DFT results

monoclinic TaNbO5 (P2_1/m) was studied in PET-MAD-S 1.6 (machine-learned potential), where its unit cell volume (Z = 2) equals 194.4 Å³.

RhPt3 (P4/mmm) was studied in SevenNet-l3i5 (machine-learned potential), where its volume of the unit cell equals 61.85 Å³, its number of atoms in the cell equals 4 and its volume per atom equals 15.46 Å³.

Within SevenNet-l3i5 (machine-learned potential), tetragonal MoRu2Ni (P4/mmm) is found to have a volume of the unit cell of 54.61 Å³, a number of atoms in the cell of 4 and a volume per atom of 13.65 Å³.

CsK3 (P63/mmc) was studied in r²SCAN, where its unit-cell volume equals 704.8 Å³, its number of atoms in the cell equals 8 and its volume per atom equals 88.10 Å³.

orthorhombic Ga (Cmcm) was studied in HSE, where its volume of the unit cell (4 atoms) equals 74.34 Å³.

Within GGA-PBE, monoclinic HfO2 is found to have a volume of the conventional unit cell (12 atoms) of 141.9 Å³ and a volume per atom of 11.83 Å³.

Within r²SCAN+U+rVV10, trigonal CaPbMnBr6 (P-31c) is found to have a cell volume (18 atoms) of 566.5 Å³.

Within r²SCAN, C15 TiCo2 (Fd-3m) (remark: doubtful) is found to have a cell volume of 298.7 Å³ and a number of formula units Z of 8.

tetragonal Sc2SbAs (P4/nmm) was studied in r²SCAN, where its conventional cell volume (8 atoms) equals 184.2 Å³.

TlMoCl4 (C2/m) was studied in r²SCAN+rVV10, where its volume of the conventional unit cell (Z = 4) equals 591.1 Å³.

wakefieldite (YVO4) was studied in SOGGA11-X, where its unit-cell volume equals 320.1 Å³, its number of formula units Z equals 4 and its volume per atom equals 13.34 Å³.

Within PBE+D3, rhombohedral SbTe3 (R3m) is found to have a volume of the conventional unit cell (hexagonal axes, 12 atoms) of 381.4 Å³.

tetragonal NbAs2 (I4/mmm) was studied in GGA-PBEsol, where its cell volume equals 97.84 Å³ and its number of formula units Z equals 2.

Ca2BeSi2O7 (P-421m) was studied in r²SCAN, where its unit-cell volume (Z = 2) equals 273.8 Å³.

rhombohedral Ga3Al5As4Bi4 (R3m) was studied in GGA-PBEsol, where its cell volume (hexagonal axes) equals 1303 Å³, its number of formula units Z equals 3 and its volume per atom equals 27.15 Å³.

Within r²SCAN, Mg5Tl2In12Si5Sb2As2P20 (C2) is found to have a unit cell volume of 2386 Å³, a number of formula units Z of 2 and a volume per atom of 24.85 Å³.

monoclinic CsGaO2 (C2/c) was studied in r²SCAN, where its volume of the unit cell equals 345.3 Å³ and its number of atoms in the cell equals 16.

Within SevenNet-l3i5+D3(BJ) (machine-learned potential), monoclinic LuSc3C2F4 (Cm) is found to have a cell volume V (20 atoms) of 262.2 Å³.

orthorhombic In4AsSb3 (Amm2) was studied in PET-OMat-S+D3(BJ) (machine-learned potential), where its conventional cell volume equals 534.4 Å³ and its number of atoms in the cell equals 16.

orthorhombic PtCuSn2 (Pnnm) was studied in MACE-MPA-0 (machine-learned potential), where its unit-cell volume equals 160.5 Å³ and its number of formula units Z equals 2.

Within PET-OMAD-S+D3(BJ) (machine-learned potential), rhombohedral BiAsSeTe2 (R3m) is found to have a cell volume V (hexagonal axes, Z = 3) of 401.2 Å³.

orthorhombic CsBrF4 (Immm) was studied in r²SCAN+rVV10, where its conventional cell volume (24 atoms) equals 450.0 Å³.

monoclinic SrPb2Te2Se (C2) was studied in GGA-PBEsol, where its volume of the conventional unit cell equals 780.6 Å³ and its number of atoms in the cell equals 24.

Within GGA-PBE, tetragonal GdPaO4 (I4_1/amd) is found to have a conventional cell volume (24 atoms) of 319.7 Å³.

Within GGA-PBEsol, rhombohedral MnIr2Zn (R-3m) is found to have a unit cell volume (hexagonal axes, 12 atoms) of 159.4 Å³ and a volume per atom of 13.28 Å³.

Within r²SCAN+rVV10, cubic Pr4InTe3 (Pm-3m) is found to have a volume of the unit cell of 261.0 Å³ and a number of atoms in the cell of 8.

rhombohedral MoF6 (R-3) was studied in HSE06+D3(BJ), where its cell volume V (hexagonal axes) equals 309.6 Å³, its number of formula units Z equals 3 and its volume per atom equals 14.74 Å³.

Within r²SCAN, cubic TmWIr6 (Fm-3m) is found to have a conventional cell volume (32 atoms) of 481.6 Å³ and a volume per atom of 15.05 Å³.

Within vdW-DF-cx, tetragonal Pb2GeSn (P-4m2) is found to have a unit cell volume of 143.7 Å³ and a number of formula units Z of 1.

Within GGA-PBEsol, tetragonal Cs4TaSb3N8 (P-4) is found to have a volume of the unit cell (Z = 1) of 325.1 Å³ and a volume per atom of 20.32 Å³.

BaIrGe (P213) was studied in r²SCAN, where its unit cell volume (Z = 4) equals 308.6 Å³.

ilmenite-type NiMnO3 (R-3) was studied in r²SCAN+U+rVV10, where its conventional cell volume (hexagonal axes) equals 281.7 Å³ and its number of formula units Z equals 6.